Simulation summary

When MgCd3S4 [P-43m] is calculated with r2SCAN+rVV10, the isochoric heat capacity (50 K) is 60.8 J/(mol K), the isochoric heat capacity (100 K) is 111.2 J/(mol K), the isochoric heat capacity (200 K) is 164.8 J/(mol K), the isochoric heat capacity (298 K) is 182.4 J/(mol K), the isochoric heat capacity (600 K) is 195.2 J/(mol K) and the isochoric heat capacity (1000 K) is 197.6 J/(mol K).
When Ba4HfS6 [R-3c] is calculated with r2SCAN+rVV10, the isochoric heat capacity (50 K) is 94 J/(mol K), the isochoric heat capacity (100 K) is 180 J/(mol K), the isochoric heat capacity (200 K) is 242 J/(mol K), the isochoric heat capacity (298 K) is 258 J/(mol K), the isochoric heat capacity (600 K) is 271 J/(mol K) and the isochoric heat capacity (1000 K) is 273 J/(mol K).
When Remeika phase Ca3Co4Sn13 is calculated with r²SCAN, the isochoric heat capacity (50 K) is 216 J/(mol K), the isochoric heat capacity (100 K) is 374 J/(mol K), the isochoric heat capacity (200 K) is 460 J/(mol K), the isochoric heat capacity (298 K) is 480 J/(mol K), the isochoric heat capacity (600 K) is 494 J/(mol K) and the isochoric heat capacity (1000 K) is 498 J/(mol K).
When EuDy2S4 [Pnma] is calculated with r²SCAN, the isochoric heat capacity (50 K) is 53.9 J/(mol K), the isochoric heat capacity (100 K) is 107.8 J/(mol K), the isochoric heat capacity (200 K) is 150.5 J/(mol K), the isochoric heat capacity (298 K) is 163.1 J/(mol K), the isochoric heat capacity (600 K) is 171.5 J/(mol K) and the isochoric heat capacity (1000 K) is 173.6 J/(mol K).
When Sr3AlP3 [Pnma] is calculated with r2SCAN+rVV10, the isochoric heat capacity (50 K) is 44.8 J/(mol K), the isochoric heat capacity (100 K) is 100.8 J/(mol K), the isochoric heat capacity (200 K) is 147.0 J/(mol K), the isochoric heat capacity (298 K) is 161.0 J/(mol K), the isochoric heat capacity (600 K) is 170.8 J/(mol K) and the isochoric heat capacity (1000 K) is 173.6 J/(mol K).
We ran r²SCAN on beta-MgPd3 [Pm-3m] and found that its isochoric heat capacity (50 K) is 31.2 J/(mol K), its isochoric heat capacity (100 K) is 66.0 J/(mol K), its isochoric heat capacity (200 K) is 88.8 J/(mol K), its isochoric heat capacity (298 K) is 94.4 J/(mol K), its isochoric heat capacity (600 K) is 98.4 J/(mol K) and its isochoric heat capacity (1000 K) is 99.2 J/(mol K).
When BiNi2BP2O10 [P21/m] is calculated with r2SCAN+U, the isochoric heat capacity (50 K) is 37 J/(mol K), the isochoric heat capacity (100 K) is 101 J/(mol K), the isochoric heat capacity (200 K) is 197 J/(mol K), the isochoric heat capacity (298 K) is 258 J/(mol K), the isochoric heat capacity (600 K) is 344 J/(mol K) and the isochoric heat capacity (1000 K) is 376 J/(mol K).
We ran r2SCAN+rVV10 on Ba3AlS4Br [Pnma] and found that its isochoric heat capacity (50 K) is 86.4 J/(mol K), its isochoric heat capacity (100 K) is 148.5 J/(mol K), its isochoric heat capacity (200 K) is 191.7 J/(mol K), its isochoric heat capacity (298 K) is 207.0 J/(mol K), its isochoric heat capacity (600 K) is 219.6 J/(mol K) and its isochoric heat capacity (1000 K) is 222.3 J/(mol K).
We ran r²SCAN on MgSiTeO6 [P-31c] and found that its isochoric heat capacity (50 K) is 9.9 J/(mol K), its isochoric heat capacity (100 K) is 39.6 J/(mol K), its isochoric heat capacity (200 K) is 103.5 J/(mol K), its isochoric heat capacity (298 K) is 147.6 J/(mol K), its isochoric heat capacity (600 K) is 198.9 J/(mol K) and its isochoric heat capacity (1000 K) is 215.1 J/(mol K).
We ran r2SCAN+rVV10 on LiSrSb [Pnma] and found that its isochoric heat capacity (50 K) is 27.9 J/(mol K), its isochoric heat capacity (100 K) is 48.9 J/(mol K), its isochoric heat capacity (200 K) is 64.8 J/(mol K), its isochoric heat capacity (298 K) is 69.9 J/(mol K), its isochoric heat capacity (600 K) is 73.5 J/(mol K) and its isochoric heat capacity (1000 K) is 74.4 J/(mol K).
We ran r2SCAN+U on EuFeTeO6 [P-31c] and found that its isochoric heat capacity (50 K) is 27.0 J/(mol K), its isochoric heat capacity (100 K) is 68.4 J/(mol K), its isochoric heat capacity (200 K) is 134.1 J/(mol K), its isochoric heat capacity (298 K) is 170.1 J/(mol K), its isochoric heat capacity (600 K) is 207.9 J/(mol K) and its isochoric heat capacity (1000 K) is 217.8 J/(mol K).
When Sr4PdO6 [R-3c] is calculated with r²SCAN, the isochoric heat capacity (50 K) is 43 J/(mol K), the isochoric heat capacity (100 K) is 111 J/(mol K), the isochoric heat capacity (200 K) is 195 J/(mol K), the isochoric heat capacity (298 K) is 231 J/(mol K), the isochoric heat capacity (600 K) is 262 J/(mol K) and the isochoric heat capacity (1000 K) is 270 J/(mol K).
When cristobalite-type BAsO4 [I-4] is calculated with r²SCAN, the isochoric heat capacity (50 K) is 10.2 J/(mol K), the isochoric heat capacity (100 K) is 28.8 J/(mol K), the isochoric heat capacity (200 K) is 61.8 J/(mol K), the isochoric heat capacity (298 K) is 87.0 J/(mol K), the isochoric heat capacity (600 K) is 125.4 J/(mol K) and the isochoric heat capacity (1000 K) is 139.8 J/(mol K).
When Zn2SnSiN4 [Pmn21] is calculated with r²SCAN, the isochoric heat capacity (50 K) is 19.2 J/(mol K), the isochoric heat capacity (100 K) is 54.4 J/(mol K), the isochoric heat capacity (200 K) is 104.8 J/(mol K), the isochoric heat capacity (298 K) is 138.4 J/(mol K), the isochoric heat capacity (600 K) is 179.2 J/(mol K) and the isochoric heat capacity (1000 K) is 191.2 J/(mol K).
When BaGaSb [P3m1] is calculated with r2SCAN+rVV10, the isochoric heat capacity (50 K) is 38.4 J/(mol K), the isochoric heat capacity (100 K) is 60.9 J/(mol K), the isochoric heat capacity (200 K) is 70.8 J/(mol K), the isochoric heat capacity (298 K) is 72.9 J/(mol K), the isochoric heat capacity (600 K) is 74.4 J/(mol K) and the isochoric heat capacity (1000 K) is 74.7 J/(mol K).
When Hg3CdTe4 [Pmn21] is calculated with r2SCAN+rVV10, the isochoric heat capacity (50 K) is 119.2 J/(mol K), the isochoric heat capacity (100 K) is 169.6 J/(mol K), the isochoric heat capacity (200 K) is 191.2 J/(mol K), the isochoric heat capacity (298 K) is 196.0 J/(mol K), the isochoric heat capacity (600 K) is 198.4 J/(mol K) and the isochoric heat capacity (1000 K) is 199.2 J/(mol K).
When Rb2Co(H2P2O7)2·2H2O [P-1] is calculated with r2SCAN+U, the isochoric heat capacity (50 K) is 105 J/(mol K), the isochoric heat capacity (100 K) is 205 J/(mol K), the isochoric heat capacity (200 K) is 335 J/(mol K), the isochoric heat capacity (298 K) is 428 J/(mol K), the isochoric heat capacity (600 K) is 586 J/(mol K) and the isochoric heat capacity (1000 K) is 670 J/(mol K).
We ran r²SCAN on famatinite-type Cu3AsSe4 and found that its isochoric heat capacity (50 K) is 73.6 J/(mol K), its isochoric heat capacity (100 K) is 140.0 J/(mol K), its isochoric heat capacity (200 K) is 180.8 J/(mol K), its isochoric heat capacity (298 K) is 190.4 J/(mol K), its isochoric heat capacity (600 K) is 197.6 J/(mol K) and its isochoric heat capacity (1000 K) is 198.4 J/(mol K).
When 6H-CdI2 [P-3m1] is calculated with r2SCAN+rVV10, the isochoric heat capacity (50 K) is 48.6 J/(mol K), the isochoric heat capacity (100 K) is 66.3 J/(mol K), the isochoric heat capacity (200 K) is 72.6 J/(mol K), the isochoric heat capacity (298 K) is 73.8 J/(mol K), the isochoric heat capacity (600 K) is 74.7 J/(mol K) and the isochoric heat capacity (1000 K) is 74.7 J/(mol K). Measurements on CdI2 (α (C6), P-3m1) find a heat capacity of 77.53 J/(mol K) (298 K).
When beta-AuSe [C2/m] is calculated with r2SCAN+rVV10, the isochoric heat capacity (50 K) is 22.2 J/(mol K), the isochoric heat capacity (100 K) is 36.0 J/(mol K), the isochoric heat capacity (200 K) is 45.4 J/(mol K), the isochoric heat capacity (298 K) is 47.8 J/(mol K), the isochoric heat capacity (600 K) is 49.4 J/(mol K) and the isochoric heat capacity (1000 K) is 49.6 J/(mol K).
We ran r2SCAN+rVV10 on rock-salt BaSe and found that its isochoric heat capacity (50 K) is 27.0 J/(mol K), its isochoric heat capacity (100 K) is 42.0 J/(mol K), its isochoric heat capacity (200 K) is 47.6 J/(mol K), its isochoric heat capacity (298 K) is 48.8 J/(mol K), its isochoric heat capacity (600 K) is 49.6 J/(mol K) and its isochoric heat capacity (1000 K) is 49.8 J/(mol K).
We ran r2SCAN+rVV10 on BaSrMgSb2 [Cmc21] and found that its isochoric heat capacity (50 K) is 60.0 J/(mol K), its isochoric heat capacity (100 K) is 97.0 J/(mol K), its isochoric heat capacity (200 K) is 116.0 J/(mol K), its isochoric heat capacity (298 K) is 120.5 J/(mol K), its isochoric heat capacity (600 K) is 123.5 J/(mol K) and its isochoric heat capacity (1000 K) is 124.5 J/(mol K).
When Y2SnTe4 [C2/m] is calculated with r2SCAN+rVV10, the isochoric heat capacity (50 K) is 95.2 J/(mol K), the isochoric heat capacity (100 K) is 144.9 J/(mol K), the isochoric heat capacity (200 K) is 165.9 J/(mol K), the isochoric heat capacity (298 K) is 170.8 J/(mol K), the isochoric heat capacity (600 K) is 173.6 J/(mol K) and the isochoric heat capacity (1000 K) is 174.3 J/(mol K).
When Ag2In2GeS6 [Cc] is calculated with r²SCAN, the isochoric heat capacity (50 K) is 97 J/(mol K), the isochoric heat capacity (100 K) is 163 J/(mol K), the isochoric heat capacity (200 K) is 229 J/(mol K), the isochoric heat capacity (298 K) is 251 J/(mol K), the isochoric heat capacity (600 K) is 268 J/(mol K) and the isochoric heat capacity (1000 K) is 272 J/(mol K).
We ran r²SCAN on Ca(N3)2 [Fddd] and found that its isochoric heat capacity (50 K) is 21.0 J/(mol K), its isochoric heat capacity (100 K) is 60.9 J/(mol K), its isochoric heat capacity (200 K) is 98.7 J/(mol K), its isochoric heat capacity (298 K) is 116.2 J/(mol K), its isochoric heat capacity (600 K) is 142.8 J/(mol K) and its isochoric heat capacity (1000 K) is 158.2 J/(mol K).
When TlGdTe2 [R-3m] is calculated with r2SCAN+rVV10, the isochoric heat capacity (50 K) is 64.4 J/(mol K), the isochoric heat capacity (100 K) is 88.0 J/(mol K), the isochoric heat capacity (200 K) is 96.4 J/(mol K), the isochoric heat capacity (298 K) is 98.4 J/(mol K), the isochoric heat capacity (600 K) is 99.6 J/(mol K) and the isochoric heat capacity (1000 K) is 99.6 J/(mol K).
We ran r2SCAN+rVV10 on GaAlSe3 [Cc] and found that its isochoric heat capacity (50 K) is 39.0 J/(mol K), its isochoric heat capacity (100 K) is 74.0 J/(mol K), its isochoric heat capacity (200 K) is 104.5 J/(mol K), its isochoric heat capacity (298 K) is 114.5 J/(mol K), its isochoric heat capacity (600 K) is 122.0 J/(mol K) and its isochoric heat capacity (1000 K) is 123.5 J/(mol K).
We ran r²SCAN on Zn3Al2SeS5 [R3] and found that its isochoric heat capacity (50 K) is 60 J/(mol K), its isochoric heat capacity (100 K) is 133 J/(mol K), its isochoric heat capacity (200 K) is 212 J/(mol K), its isochoric heat capacity (298 K) is 242 J/(mol K), its isochoric heat capacity (600 K) is 265 J/(mol K) and its isochoric heat capacity (1000 K) is 271 J/(mol K).
We ran r²SCAN on Na6PbO5 [I4mm] and found that its isochoric heat capacity (50 K) is 44 J/(mol K), its isochoric heat capacity (100 K) is 130 J/(mol K), its isochoric heat capacity (200 K) is 223 J/(mol K), its isochoric heat capacity (298 K) is 259 J/(mol K), its isochoric heat capacity (600 K) is 288 J/(mol K) and its isochoric heat capacity (1000 K) is 295 J/(mol K).
When LaAu2(SO4)4 [C2/m] is calculated with r²SCAN, the isochoric heat capacity (50 K) is 90 J/(mol K), the isochoric heat capacity (100 K) is 182 J/(mol K), the isochoric heat capacity (200 K) is 297 J/(mol K), the isochoric heat capacity (298 K) is 373 J/(mol K), the isochoric heat capacity (600 K) is 492 J/(mol K) and the isochoric heat capacity (1000 K) is 540 J/(mol K).
We ran r²SCAN on SrGe2O5 [C2/c] and found that its isochoric heat capacity (50 K) is 19.2 J/(mol K), its isochoric heat capacity (100 K) is 57.6 J/(mol K), its isochoric heat capacity (200 K) is 115.2 J/(mol K), its isochoric heat capacity (298 K) is 147.2 J/(mol K), its isochoric heat capacity (600 K) is 182.4 J/(mol K) and its isochoric heat capacity (1000 K) is 192.8 J/(mol K).
We ran r2SCAN+U on FrNiAlF6 [Imma] and found that its isochoric heat capacity (50 K) is 43.2 J/(mol K), its isochoric heat capacity (100 K) is 90.0 J/(mol K), its isochoric heat capacity (200 K) is 153.9 J/(mol K), its isochoric heat capacity (298 K) is 183.6 J/(mol K), its isochoric heat capacity (600 K) is 212.4 J/(mol K) and its isochoric heat capacity (1000 K) is 219.6 J/(mol K).